Computed values

B<sub>2</sub>GeMo<sub>5</sub> [I4/mcm] by r2SCAN meta-GGA -> volume 13 Å³/atom